First-principles data

compound; symmetry; case; method; remark; result; experiment
baddeleyite-type HfO2; -; Sc substitutional on Hf next to an Y substitutional on Hf (Sc_Hf–Y_Hf); PBE0; the host may rearrange around Sc_Hf–Y_Hf(+1); ε(+1/0) − Ev 0.78 eV; -
chalcopyrite MgGeAs2; -; Ge-on-As antisite defect (Ge_As); r2SCAN with HSE06 band edges; -; "ε(0/−1) − Ev 0.63 eV; Ec − ε(0/−1) 0.88 eV"; -
VTa9O25; I-4; Cl substitutional on O (Cl_O), Wyckoff position 8g (0.06, 0.43, 0.49); r2SCAN with HSE06 band edges; -; "ε(+1/0) − Ev 2.94 eV; Ec − ε(+1/0) 1.11 eV; ε(0/−1) − Ev 3.69 eV"; -
LiBO2; I-42d; F substitutional on O (F_O); r2SCAN with HSE06 band edges; further charges may be stable; "ε(+1/−1) − Ev 6.69 eV; Ec − ε(+1/−1) 2.52 eV"; -
HfCaS3; Pnma; Mn substitutional on Hf (Mn_Hf); r2SCAN with HSE06 band edges; further charges may be stable; "ε(0/−1) − Ev 0.72 eV; Ec − ε(0/−1) 1.62 eV; ε(−1/−2) − Ev 1.02 eV; Ec − ε(−1/−2) 1.32 eV"; -
alpha-Si3N4; -; interstitial C atom (C_i); DFT-HSE06; -; "ε(+4/+2) − Ev 0.09 eV; Ec − ε(+4/+2) 6.05 eV; ε(+2/+1) − Ev 1.56 eV; Ec − ε(+2/+1) 4.58 eV; ε(+1/0) − Ev 1.90 eV; Ec − ε(+1/0) 4.23 eV"; -
3R-InAgO2; -; Cl substitutional on O (Cl_O); DFT-HSE06; further charges may be stable; "ε(+1/0) − Ev 1.56 eV; Ec − ε(+1/0) 0.06 eV"; -
ErMoO4Cl; C2/m; Zr on Er's site; DFT-HSE06; "further charges may be stable; 4f levels left out"; "ε(+1/0) − Ev 2.91 eV; Ec − ε(+1/0) 0.85 eV"; -
CdMg2O3; P-3m1; Cd monovacancy (V_Cd); DFT-HSE06; further charges may be stable; "ε(+2/−1) − Ev 0.68 eV; Ec − ε(+2/−1) 2.96 eV; ε(−1/−2) − Ev 0.77 eV; Ec − ε(−1/−2) 2.87 eV"; -
Al2AsP; P-4m2; Al vacancy; DFT-HSE06; -; "ε(+3/+1) − Ev 0.59 eV; Ec − ε(+3/+1) 1.33 eV; ε(+1/−1) − Ev 1.08 eV; Ec − ε(+1/−1) 0.84 eV; ε(−1/−2) − Ev 1.19 eV; Ec − ε(−1/−2) 0.73 eV"; -
h-InYO3; -; Y monovacancy (V_Y), on the 4b lattice site, (x, y, z) = (1/3, 2/3, 0.04); DFT-HSE06; further charges may be stable; "ε(+3/+1) − Ev 0.79 eV; Ec − ε(+3/+1) 2.80 eV; ε(+1/0) − Ev 1.33 eV; Ec − ε(+1/0) 2.26 eV; ε(0/−2) − Ev 1.47 eV; Ec − ε(0/−2) 2.12 eV"; -
Ba7ZrB6O18; R-3; Co substitutional on Zr (Co_Zr); r2SCAN with HSE06 band edges; -; "ε(0/−1) − Ev 1.43 eV; Ec − ε(0/−1) 4.31 eV; ε(−1/−2) − Ev 2.51 eV; Ec − ε(−1/−2) 3.23 eV; ε(−2/−3) − Ev 5.04 eV; Ec − ε(−2/−3) 0.70 eV"; -
SiO2; C2221; interstitial Li; r2SCAN with HSE06 band edges; further charges may be stable; "ε(+1/0) − Ev 5.78 eV; Ec − ε(+1/0) 1.71 eV"; -
ordered ZnTe0.25Se0.75; R3m; Te-on-Zn antisite defect (Te_Zn), Wyckoff site 3a, x = 0, y = 0, z = 0.49; r2SCAN+rVV10 with HSE06 band edges; further charges may be stable; "ε(+1/0) − Ev 0.05 eV; Ec − ε(+1/0) 1.47 eV; ε(0/−1) − Ev 1.06 eV; Ec − ε(0/−1) 0.45 eV; ε(−1/−2) − Ev 1.34 eV; Ec − ε(−1/−2) 0.18 eV"; -
GaP; -; O substitutional on P (O_P); DFT-HSE06; -; "ε(+1/0) − Ev 1.38 eV; Ec − ε(+1/0) 0.85 eV; ε(0/−1) − Ev 1.48 eV; Ec − ε(0/−1) 0.76 eV"; GaP (F-43m): defect level above the valence band = 1.452 eV (for O, deep donor, 0/+ transition, O on P site), defect level below the conduction band = 0.9 eV (for O, donor)
ordered Mg0.5Hg0.5SiP2; I-4; Si-on-Mg antisite defect (Si_Mg); r2SCAN with HSE06 band edges; -; "ε(+2/+1) − Ev 1.33 eV; Ec − ε(+2/+1) 0.86 eV; ε(+1/0) − Ev 1.67 eV; Ec − ε(+1/0) 0.53 eV"; -
SiSe2; P21/c; As substitutional on Si (As_Si), at (0.36, 0.2, 0.36) on a 4e lattice site; r2SCAN+rVV10 with HSE06 band edges; -; "ε(+1/0) − Ev 1.11 eV; Ec − ε(+1/0) 2.13 eV; ε(0/−1) − Ev 1.62 eV; Ec − ε(0/−1) 1.62 eV"; -
theta-Al2O3; -; O monovacancy (V_O); PBE0; -; "ε(+2/0) − Ev 3.69 eV; ε(0/−1) − Ev 6.91 eV"; -
hexagonal La2O3; P-3m1; Hf on La's site next to interstitial O; DFT-HSE06; -; "ε(+2/+1) − Ev 0.53 eV; Ec − ε(+2/+1) 4.78 eV; ε(+1/−1) − Ev 1.91 eV; Ec − ε(+1/−1) 3.40 eV"; -
HfCu2Te2S; C2/m; F substitutional on S (F_S); r2SCAN with HSE06 band edges; -; "ε(+1/0) − Ev 0.38 eV; Ec − ε(+1/0) 0.03 eV"; -
yavapaiite-type BaGeP2O8; -; Ge monovacancy (V_Ge); r2SCAN with HSE06 band edges; -; "ε(−3/−4) − Ev 4.29 eV; Ec − ε(−3/−4) 2.25 eV"; -
LaKS2; R-3m; La-on-K antisite defect (La_K); r2SCAN+rVV10 with HSE06 band edges; further charges may be stable; "ε(+2/+1) − Ev 3.07 eV; Ec − ε(+2/+1) 0.42 eV; ε(+1/0) − Ev 3.34 eV"; -
ZrCaGeO5; P-1; Li substitutional on Ca (Li_Ca); r2SCAN with HSE06 band edges; further charges may be stable; "ε(0/−1) − Ev 1.46 eV; Ec − ε(0/−1) 4.21 eV"; -
TmRbP4O12; P21/c; Ba substitutional on Rb (Ba_Rb); DFT-HSE06; 4f levels left out; "ε(+1/−1) − Ev 5.76 eV; Ec − ε(+1/−1) 1.82 eV"; -